Calculated properties

Cs2CaCdI6 (space group P-3m1) was studied in r2SCAN meta-GGA, where its volume of the conventional unit cell (Z = 1) equals 452.1 Å³.
Within PET-OMAD-S (machine-learned potential), SeTe₂Zn₃ (space group No. 156) is found to have a volume of the conventional unit cell (6 atoms) of 156.7 Å³.
Al₄CuMo (space group No. 139) was studied in EAM (force field), where its unit cell volume (12 atoms) equals 240.2 Å³ and its volume per atom equals 20.02 Å³.
Ag8GeS6 (space group Pna21) was studied in MS2 (remark: it relaxed far from the starting structure), where its unit cell volume equals 1180 Å³, its number of formula units Z equals 4 and its volume per atom equals 19.66 Å³.
Within r2SCAN+rVV10, Th2CSe (space group R-3m) is found to have a unit cell volume (hexagonal axes, 12 atoms) of 271.7 Å³.
Within RPBE, tantalum(V) chloride (space group No. 12) (remark: it relaxed far from the starting structure) is found to have a volume of the conventional unit cell (72 atoms) of 3056 Å³.
RbSbZn (space group No. 194) was studied in HSE06 hybrid DFT, where its conventional cell volume (6 atoms) equals 205.2 Å³.
BeSiTi (space group No. 194) was studied in DFT (PBE), where its unit-cell volume equals 76.14 Å³, its number of atoms in the cell equals 6 and its volume per atom equals 12.69 Å³.
Within r2SCAN meta-GGA, AgInSTe (space group No. 24) is found to have a volume of the conventional unit cell (16 atoms) of 463.0 Å³.
BReTh (space group No. 187) was studied in r2SCAN+rVV10, where its unit-cell volume equals 53.49 Å³ and its number of atoms in the cell equals 3.
cubic perovskite CaH₃Ni was studied in DFT (PBEsol), where its volume of the conventional unit cell equals 42.10 Å³, its number of atoms in the cell equals 5 and its volume per atom equals 8.420 Å³.
Within DFT (PBEsol), O₄SiSn (space group No. 150) is found to have a unit cell volume of 236.1 Å³ and a number of atoms in the cell of 12.
Within r2SCAN meta-GGA, Zn5NiSe8 (space group F-43m) is found to have a unit cell volume of 1164 Å³, a number of atoms in the cell of 56 and a volume per atom of 20.79 Å³.
Within r2SCAN+rVV10, BiMn2O6 (space group P-31m) is found to have a volume of the conventional unit cell of 99.00 Å³ and a number of atoms in the cell of 9.
AgCu₂Ni (space group No. 123) was studied in SevenNet-0 (machine-learned potential), where its volume of the conventional unit cell equals 52.47 Å³ and its number of formula units Z equals 1.
Within r2SCAN meta-GGA, N₄NbTa₃ (space group No. 187) is found to have a unit cell volume of 86.32 Å³ and a number of atoms in the cell of 8.
NbRuGe (space group P-6m2) was studied in MS-B86bl, where its unit cell volume (3 atoms) equals 45.69 Å³.
GeHfO₈Si₂ (space group No. 65) was studied in DFT-LDA, where its volume of the conventional unit cell equals 221.7 Å³, its number of atoms in the cell equals 24 and its volume per atom equals 9.236 Å³.
Within r2SCAN meta-GGA, WSiC2 (space group P3m1) is found to have a volume of the unit cell of 46.53 Å³ and a number of formula units Z of 1.
Within SevenNet-0+D3(BJ) (machine-learned potential), O₃SZr₂ (space group No. 25) (remark: doubtful: it relaxed to a cell whose proportions differ from the given one's by over 8%) is found to have a unit cell volume (Z = 2) of 189.4 Å³.
GeO₄Si (space group No. 20) was studied in DFT (PBEsol), where its volume of the unit cell (24 atoms) equals 350.0 Å³ and its volume per atom equals 14.58 Å³.
Within r2SCAN+U, F₇Fe₂Rb (space group No. 139) is found to have a volume of the conventional unit cell (20 atoms) of 251.2 Å³.
Within MACE-MPA-0 (machine-learned potential), Co₄Ir₂MoW (space group No. 38) is found to have a unit cell volume of 204.1 Å³, a number of formula units Z of 2 and a volume per atom of 12.76 Å³.
Within r2SCAN meta-GGA, Cs10Si4Te3 (space group R3m) is found to have a volume of the conventional unit cell (hexagonal axes) of 2468 Å³ and a number of formula units Z of 3.
Within MACE-MPA-0 (machine-learned potential), Li2SiSe2S (space group Cmc21) is found to have a volume of the conventional unit cell of 535.7 Å³ and a number of atoms in the cell of 24.
Ag₃NO₃Se (space group No. 161) was studied in r2SCAN+rVV10, where its conventional cell volume (hexagonal axes) equals 697.3 Å³, its number of formula units Z equals 6 and its volume per atom equals 14.53 Å³.
Ir₂Si₃ (space group No. 62) was studied in r2SCAN meta-GGA, where its volume of the unit cell (Z = 8) equals 580.0 Å³ and its volume per atom equals 14.50 Å³.
Ga₂N₄SrZn₂ (space group No. 83) was studied in r2SCAN meta-GGA, where its volume of the conventional unit cell equals 225.0 Å³, its number of formula units Z equals 2 and its volume per atom equals 12.50 Å³.
CsScO2 (space group Fd-3m) was studied in r2SCAN meta-GGA, where its conventional cell volume (32 atoms) equals 732.5 Å³.
MgSnBi2 (space group R3m) was studied in PET-MAD-S 1.6 (machine-learned potential), where its volume of the unit cell (hexagonal axes) equals 449.1 Å³, its number of atoms in the cell equals 12 and its volume per atom equals 37.42 Å³.
Within PET-MAD-S 1.6 (machine-learned potential), Mg₃Se₄Sn (space group No. 121) is found to have a unit cell volume (16 atoms) of 463.4 Å³ and a volume per atom of 28.96 Å³.
Within r2SCAN+D3(BJ), dibarium nitride (space group No. 166) is found to have a volume of the conventional unit cell (hexagonal axes) of 312.6 Å³, a number of atoms in the cell of 9 and a volume per atom of 34.73 Å³.